Simulation summary

Crystal, Symmetry, Case, Functional, Remark, Result, observed
hexagonal H₆HfK₂, "P6̄2m, #189", "V_H, on the 3g position, fractional coordinates 0.69, 0, 0.5", r²SCAN with HSE06 band edges, -, (1+/0) thermodynamic transition level above the valence band edge 2.81 eV; donor ionization energy (1+/0) 2.07 eV; acceptor ionization energy (0/1-) 4.59 eV; (0/1-) thermodynamic transition level below the conduction band edge 0.29 eV, -
monoclinic Al₄As₈GaIn₃, "Pm, #6", -, DFT-HSE06, -, calculated band-gap energy 1.38 eV, -
monoclinic Cu₂Hf₂Ni₅, "C2/m, #12", -, DFT-r2SCAN, -, real part of the dielectric function at 633 nm -7.1; imaginary dielectric function ε2(633 nm) 23, -
La3Cu3Bi4, I-43d, -, r²SCAN+rVV10, -, ΔE_hull 8 meV atom⁻¹; E_coh per atom 4.31 eV/atom; calculated density 9.52 g/cm³; SOC-corrected formation energy -0.754 eV/atom, -
CuPtAsS2, Cmc21, -, r²SCAN + SOC, "The undoped crystal's own electrons and holes change the coefficient by 10 μV/K or more up to 10²⁰ per cm³ at 300 K, up to 10²⁰ at 600 K and up to 10²¹ at 900 K, and the second set's often at heavier doping and lower temperature too. Those values, of which some even have their sign reversed, hang on the overlap, and on giving electrons and holes the same relaxation time. r2SCAN can close a real gap. HSE06 gives these bands a gap of 0.43 eV", ni(300 K) 4.2e+19 cm⁻³; ni(600 K) 8.1e+19 cm⁻³; ni(900 K) 1.7e+20 cm⁻³, -
rhombohedral CoNi₂Sn₄, "R3̄m, #166", -, DFT-r2SCAN, -, average DOS within approximately ±0.2 eV of the Fermi level 0.476 states/eV per atom, -
orthorhombic K₂O₅Zr₂, "Pnna, #52", -, DFT-r2SCAN, -, shear modulus of elasticity 42.7 GPa; Young's modulus of elasticity 110 GPa; Poisson's ratio 0.29; calculated density 4.10 g/cm³; K 84.8 GPa; universal anisotropy factor AU 0.41, "density = 4.08 g/cm³ (β, single crystal, X-ray density)"
LaOTeSe2, P4/nmm, -, DFT-r2SCAN, -, DOS at EF with SOC 0.15 per eV per atom, -